DFT results

SrPd4Bi2 (I4/mcm), Au substituting for Pd, 12.5% Au
functional: r²SCAN
a-axis lattice constant: 8.437 angstrom
c lattice constant: 8.765 angstrom
mean distance between the dopant and its 11 nearest neighbours: 3.049 angstrom
per-atom volume change ΔV/V_0: 2.092 %

Sr2NiIr3Sn4 (P-4m2)
functional: r²SCAN
interband ε_2 at 0.5 eV: 77
interband ε_2 at 0.75 eV: 55
interband ε_2 at 1 eV: 38
interband ε_2 at 1.25 eV: 26
interband ε_2 at 1.5 eV: 20
interband ε_2 at 2 eV: 13